DFT results

At the r2SCAN+rVV10 level, BaMoO3(110) (Pm-3m) on a ZrO2(110) (Pca2_1) substrate (remark: this method failed a lab check: work of separation) shows a work of separation per unit area of 2.03 J m-2. At the r2SCAN+rVV10 level, triclinic AuAsTe [P-1, triclinic] shows a calculated bandgap of 0.00 eV.